Simulation summary

SrTe₂ (space group I4/mcm) by r²SCAN + SOC (remark: The undoped crystal's own electrons and holes change the coefficient by 10 μV/K or more up to 10¹⁸ per cm³ at 600 K and up to 10¹⁹ at 900 K, and the second set's often at heavier doping and lower temperature too. Those values, of which some even have their sign reversed, hang on the gap, and on giving electrons and holes the same relaxation time. r2SCAN usually makes a gap too narrow. HSE06 gives these bands a gap of 0.84 eV) → undoped Seebeck coefficient (300 K) -18 μV/K, undoped Seebeck coefficient (600 K) -41 μV/K, undoped Seebeck coefficient (900 K) -44 μV/K
LiY3Si2O8F2 (space group C2/c) by DFT (r2SCAN) (remark: without LO-TO splitting) → highest zone-center phonon frequency 989 cm-1
Al₃BaGe (space group I4mm) by DFT (r2SCAN) → unscreened plasma energy of free electrons 4.30 eV, least unscreened plasma energy over polarisations 3.17 eV, lowest plasmon 12.43 eV, sunlight absorbed by an opaque piece 41 %, daylight through a 10 nm film 17 %, width of hyperbolic range 0.00 eV
ZnV (space group P4/mmm) by DFT (r2SCAN) → permittivity at 633 nm (ε1) 20, permittivity at 633 nm (ε2) 18
RbPaS3 (space group Pm-3m), S vacancy, in the growth that favours it most by r²SCAN+rVV10 with HSE06 band edges (remark: further charges may be stable) → formation energy with Fermi level at valence band top (charge +2) -0.75 eV, formation energy with Fermi level at valence band top (charge +1) 0.37 eV
Sn5C2Si3 (space group Imm2) by optB88-vdW → density of states within about 0.2 eV of the Fermi level 0.195 states/eV per atom
IrNbSi (space group F4̄3m) by hybrid DFT (HSE06) → calculated band gap 1.15 eV
PbBAsO₅ (space group P3₁), element: Pb by r²SCAN, harmonic → root-mean-square displacement of Pb along one axis at 298 K by r2SCAN 0.106 Å
Sn₄Co (space group I4₁/acd) by DFT (r2SCAN) → sizes of spin moments (with spin-orbit coupling, Co) 0.34 μB
BeY₂CaO₅ (space group Pna2₁) by DFT (r2SCAN) → volume 11.2 Å³/atom
K2TlCrCl8 (space group P2/m) by r²SCAN+U+rVV10 → effective density of valence states at 300 K 3.9e+20 per cm³, distance to the next valence band of its spin 0.09 eV, distance to the valence top of the other spin 0.28 eV
RuSr₂O₅ (space group Pnma) by PBEsol+U (remark: has imaginary modes; without LO-TO splitting) → highest zone-center phonon frequency 740 cm-1
MnRhTeO6 (space group P-31c), at 300 K by r²SCAN+U → frequency below which heat is carried (50%) 76 cm-1, frequency below which heat is carried (90%) 174 cm-1
PtNi₃ (space group I4/mmm) by DFT (r2SCAN) → vibrational free energy (50 K) 33 meV/atom, vibrational free energy (100 K) 30 meV/atom, vibrational free energy (200 K) 13 meV/atom, vibrational free energy (298 K) -14 meV/atom, vibrational free energy (600 K) -140 meV/atom, vibrational free energy (1000 K) -367 meV/atom
CdMg₂O₃ (space group Cc) by hybrid DFT (HSE06) → electronic permittivity 3.27, refractive index 1.81, birefringence 0.006, reflectance below the gap 0.083, electronic polarisability 8.11 Å³ per formula unit
In₂O₅P (space group P1̄), phosphorus monovacancy by r²SCAN with HSE06 band edges → transition level above valence band (+2/+1) 0.26 eV, transition level below conduction band (+2/+1) 3.09 eV, transition level above valence band (+1/0) 1.13 eV, transition level below conduction band (+1/0) 2.22 eV
P3̄m1 Co₂AlSi₂(0001)/I4̄2d AgGaS₂(101) interface by r²SCAN+rVV10 with HSE06 band edges (remark: this method failed a lab check: a barrier's change between two metals on one substrate) → electron barrier 0.64 eV, hole barrier 1.64 eV
CuAu12Al6 (space group R-3) by DFT (r2SCAN) → states at Fermi level with spin-orbit coupling 0.35 per eV per atom
WYO₄ (space group C2) by r²SCAN+U → mean electron effective mass 2.80 m_e
Rh₂CaB₂ (space group I4/mmm) by DFT (r2SCAN) → interband ε2 (0.5 eV) 70, interband ε2 (0.75 eV) 41, interband ε2 (1 eV) 27, interband ε2 (1.25 eV) 24, interband ε2 (1.5 eV) 16, interband ε2 (2 eV) 13
Gd2Si2O7 (space group Pnma) by DFT (r2SCAN) → rms displacement at 298 K (O, a) 0.088 Å, rms displacement at 298 K (O, b) 0.086 Å, rms displacement at 298 K (O, c) 0.087 Å
Nd₂PrCs₃Te₆ (space group C2/m) by r²SCAN+rVV10 shifted to the HSE06 gap → refractive index at long wavelengths 2.48, electronic permittivity 6.13, refractive index at 589 nm 2.81, birefringence at long wavelengths 0.133, birefringence at 589 nm 0.263, onset of direct absorption at 1 per μm 2.58 eV
SrBaTeSe (space group R3m) by r²SCAN+rVV10 → isochoric specific heat at 298 K 0.227 J/(g K)
ScAgCaS₃ (space group P2₁/m), silver monovacancy by DD-RSH-CAM (remark: further charges may be stable) → transition level above valence band (0/-1) 0.14 eV, transition level below conduction band (0/-1) 1.85 eV